compound	symmetry	method	ΔEf [eV per atom]
Au3 Bi3 Sn1	R-3, No. 148	r²SCAN+rVV10	0.05
Mg2ZrTa3N6	C2/m	r²SCAN	-1.38